Simulation summary

CsKBaO2 (P212121) | HSE06+D3 | magnetic moment 0.00 μB per formula unit
DyPt2ZnSi (P4/nmm) | DFT (PBE) (remark: 4f moments left out) | net magnetic moment per f.u. 0.00 μ_B
Fe3Co2Pt (P-3m1) | vdW-DF2 (remark: another spin order may be lower) | total spin moment 12.54 μB per formula unit
Ti4SnSb3 (P63/mmc) | r2SCAN meta-GGA (remark: the magnetic order is undecided) | net moment per formula unit 0.00 μB
MgPd2Si (Pnma) | r2SCAN meta-GGA | total magnetic moment 0.00 μB per formula unit
Li4C24O15N4H24Te (P1) | r2SCAN+D4 | net magnetic moment 0.00 μB per formula unit
VSe (P63/mmc) | HSE03 (remark: not the ground state) | total spin moment 2.94 μB/formula unit
PbSn3Te4 (Pm-3m) | r2SCAN+rVV10 | magnetic moment 0.00 μB per formula unit